TaNb2VN (space group P4/mmm)
functional: DFT-r2SCAN
ε2^inter(0.5 eV): 50
ε2^inter(0.75 eV): 52
ε2^inter(1 eV): 49
ε2^inter(1.25 eV): 39
ε2^inter(1.5 eV): 29
ε2^inter(2 eV): 27

CsF6InNp (space group P312)
functional: r²SCAN+U
distance to the convex hull: 182 meV/atom
calculated density: 4.42 g cm⁻³

AlCo6Si (space group P4/mmm)
functional: DFT-r2SCAN
calculated density: 7.73 g cm⁻³
energy relative to competing phases: 18 meV/atom
cohesion energy: 4.82 eV atom⁻¹
total DOS at the Fermi energy: 0.41 per eV per atom

Ge2WN4 (space group P63/mmc)
functional: DFT-r2SCAN
calculated energy gap: 1.17 eV

C20H22CdN8O6 (space group P-1)
functional: DFT-HSE06
calculated Eg (direct): 2.91 eV
calculated E_gap with SO coupling: 2.84 eV

CoCrIr6 (space group P-6m2)
functional: DFT-r2SCAN
CIELAB lightness L*: 85
CIELAB a* (+ red, − green): 0.00
b* (CIELAB color): 0.00
C*ab: 0.00

potassium hexabromopalladate(IV) (K2PdBr6) (space group R-3)
functional: PET-OMat-S+D3(BJ) (machine-learned potential)
mean atomic volume: 29.5 Å³ per atom

UIn3 (space group Pm-3m), (110) surface, ending in half a plane of In over UIn
functional: DFT-r2SCAN
work function Φ: 3.86 eV

O8W3 (space group Cmmm)
functional: r²SCAN+U
daylight transmission at 10 nm thickness: 91 %
bandwidth of hyperbolic dispersion: 1.33 eV
average interband contribution to Im(ε) in the 800–2500 nm range: 3.8

Ba2MgB2S6 (space group C2/m), (100) surface, ending in S over Ba, from the bulk band edges
functional: DFT-r2SCAN
surface ionization potential (IP): 4.67 eV

AlAu6Cu5 (space group P2/m)
functional: DFT-r2SCAN
real dielectric function ε1(633 nm): -12
optical dielectric constant (imaginary part, 633 nm): 7.0

Sc2SeTe (space group P63/mmc)
functional: DFT-r2SCAN
bulk resistivity times mean free path along the axis where the product is largest: 66.0 ×10⁻¹⁶ Ω m²

FMoO4P (space group C2/m)
functional: r²SCAN+U shifted to the HSE06 gap
long-wavelength index of refraction: 1.86
clamped-ion dielectric permittivity ε(∞): 3.47
refractive index at 589 nm: 1.97
optical anisotropy Δn in the long-wavelength limit: 0.214
Δn(589 nm): 0.298
energy at which direct absorption first reaches 1 per micrometre: 2.22 eV

O6PrSbSr2 (space group P21/c)
functional: Meep, on r²SCAN with the gap of HSE06
ER of the wire-grid polarizer (WGP) at 193 nm: 8.6 dB
TM transmittance of the wire-grid polarizer at 193 nm: 52 %

AsP3Sn2Zn2(11-1) surface (space group C2)
functional: DFT-r2SCAN
surface energy γ: 0.78 J m⁻²

BaO6PdPt (space group P312)
functional: DFT-r2SCAN
2p orbital population per O atom (occupied states): 4.9
O 2p-band center vs. VBM (occupied states): -3.00 eV

Co2GeMn2Si (space group Pmc21)
functional: DFT-r2SCAN
modulus of rigidity: 78.5 GPa
modulus of elasticity in tension: 203 GPa
Poisson's ratio: 0.29
calculated density: 7.28 g cm⁻³
bulk modulus of elasticity: 159 GPa
A^U: 0.27

Au3Ni5 (space group Cmmm)
functional: HSE12s
remark: doubtful: the cell isn't fully relaxed
magnetic moment: 0.64 μ_B/atom

C17H17ClIN3O (space group Cc)
functional: r²SCAN+rVV10
density-of-states mass of conduction electrons: 18 m₀
CB effective density of states at room temperature: 1.9e+21 per cm³
energy difference between the first and second conduction bands: 0.00 eV
effective hole mass: 38 m₀
hole DOS effective mass: 14 m₀
VB effective density of states at room temperature: 1.4e+21 per cm³

lead zirconium oxide (PbZrO3) (space group Pnma), holes
functional: r²SCAN + spin-orbit coupling
S (600 K, doping 1e+18 cm⁻³): 690 uV/K
S (600 K, doping 1e+19 cm⁻³): 492 uV/K
S (600 K, doping 1e+20 cm⁻³): 297 uV/K
S (600 K, doping 1e+21 cm⁻³): 123 uV/K

Co2InSc8 (space group Imm2)
functional: DFT-r2SCAN
modulus of rigidity: 38.1 GPa
modulus of elasticity in tension: 96.4 GPa
Poisson's ratio: 0.27
calculated density: 4.29 g cm⁻³
bulk modulus of elasticity: 68.8 GPa
A^U: 0.09

MgO4Sr (space group C2)
functional: DFT-HSE06
calculated Eg (direct): 5.467 eV

TaVO5 (space group P4/n)
functional: RS-DDH
calculated energy gap: 3.40 eV

Al4Co5 (space group I4/mmm), double counting: fixed, bands: pbesol, kelvin: 300
functional: PBEsol+DMFT at 300 K with a fixed double counting
percentage of magnetic-ion-derived states at the poorer edge of the DMFT gap Eg, reported as 0 if Eg is zero or set by a wide band: 0.00 %

double perovskite barium holmium niobate, free carriers (electrons)
functional: DFT-HSE06
S (600 K, doping 1e+18 cm⁻³): -729 uV/K
S (600 K, doping 1e+19 cm⁻³): -531 uV/K
S (600 K, doping 1e+20 cm⁻³): -333 uV/K
S (600 K, doping 1e+21 cm⁻³): -141 uV/K

Au2B (space group Pnnm)
functional: DFT-r2SCAN
electronic density of states near the Fermi level (within about 0.4 eV): 0.294 states/eV per atom
max. Γ phonon freq. (computed cell): 525.9 1/cm

perovskite CaCoH3
functional: DFT-r2SCAN
average QTAIM atomic volume of Ca: 12.2 Å³
average QTAIM atomic volume of Co: 12.5 Å³
average QTAIM atomic volume of H: 6.4 Å³

rock-salt cadmium(II) sulfide (space group Fm-3m), uniaxial strain ε = +0.5% along [111]
functional: PBEsol on HSE06 bands + spin-orbit coupling
isotropic average of the electron mobility at room temperature: 194.9 cm²/(V s)
longitudinal electron mobility (parallel to stress, 300 K): 195.5 cm²/(V s)
electron mobility μe at room temperature averaged over directions normal to the stress axis: 194.5 cm²/(V s)
measured: unstrained CdS (P63mc): electron mobility 300 cm²/(V s) (298 K)

ClHg2P3 (space group C2/c)
functional: r²SCAN + spin-orbit coupling
intrinsic charge-carrier density (ni, 900 K): 1.8e+16 per cm³

tantalum(V) oxide (Ta2O5) (space group Cmcm), T = 300 K
functional: DFT-r2SCAN
upper cut-off frequency enclosing 50% of the integrated spectral thermal conductivity κ(ω) for 100 nm grains: 72 1/cm
upper cut-off frequency enclosing 90% of the integrated spectral thermal conductivity κ(ω) for 100 nm grains: 333 1/cm

zinc-blende gallium(III) phosphide, beryllium substituting for gallium (BeGa)
functional: DFT-HSE06
remark: shallow levels aren't counted
only thermodynamically stable charge state: -1 e

Au2Sc2Zn3 (space group C2/m)
functional: DFT-r2SCAN
lattice parameter along the a axis: 9.481 Å
b: 4.344 Å
c: 6.376 Å
calculated density: 9.166 g cm⁻³
average nearest-neighbor distance: 2.630 Å
β (conventional cell): 110.2 deg